Calculations on Ca2MnVO6 (#2) with r2SCAN+U yield a mean Bader charge (Ca) of 1.61 e, a mean Bader charge (Mn) of 1.85 e, a mean Bader charge (V) of 2.38 e and a mean Bader charge (O) of -1.24 e.

Calculations on CeAsOSe2 (#11) with DFT-r2SCAN yield a mean Bader charge (Ce) of 2.08 e, a mean Bader charge (As) of 0.54 e, a mean Bader charge (O) of -1.30 e and a mean Bader charge (Se) of -0.66 e.

Calculations on Y6Ir5Zn (#71) with DFT-r2SCAN yield a mean Bader charge (Y) of 1.67 e, a mean Bader charge (Ir) of -1.86 e and a mean Bader charge (Zn) of -0.69 e.

With DFT-r2SCAN, we obtain for NiPd4 (#139) a mean Bader charge (Ni) of 0.35 e and a mean Bader charge (Pd) of -0.09 e.

Calculations on NbPd6Sb (#123) with DFT-r2SCAN yield a mean Bader charge (Nb) of 1.53 e, a mean Bader charge (Pd) of -0.33 e and a mean Bader charge (Sb) of 0.42 e.

With DFT-r2SCAN, we obtain for BaCu2Se3 (P21/m) a mean Bader charge (Ba) of 1.47 e, a mean Bader charge (Cu) of 0.45 e and a mean Bader charge (Se) of -0.79 e.

Calculations on CrMn2Fe5 (#139) with DFT-r2SCAN yield a mean Bader charge (Cr) of 0.43 e, a mean Bader charge (Mn) of 0.19 e and a mean Bader charge (Fe) of -0.16 e.

Calculations on SrPt5Ge2 (#71) with DFT-r2SCAN yield a mean Bader charge (Sr) of 1.44 e, a mean Bader charge (Pt) of -0.53 e and a mean Bader charge (Ge) of 0.60 e.